First-principles data

When Na2MoO2F4 [P21/c] is calculated with DFT (r2SCAN), the mean Bader charge (Na) is 0.91 e, the mean Bader charge (Mo) is 2.93 e, the mean Bader charge (O) is -0.87 e and the mean Bader charge (F) is -0.75 e.

We ran DFT (r2SCAN) on PtNi2Ti2 [P4/mbm] and found that its mean Bader charge (Ti) is 1.48 e, its mean Bader charge (Ni) is -0.89 e and its mean Bader charge (Pt) is -1.19 e.

When UY2CeO8 [Pmmm] is calculated with DFT (r2SCAN), the mean Bader charge (Ce) is 2.40 e, the mean Bader charge (Y) is 2.27 e, the mean Bader charge (U) is 2.99 e and the mean Bader charge (O) is -1.24 e.

We ran DFT (r2SCAN) on ScNiSb [P63/mmc] and found that its mean Bader charge (Sc) is 1.57 e, its mean Bader charge (Ni) is -0.65 e and its mean Bader charge (Sb) is -0.92 e.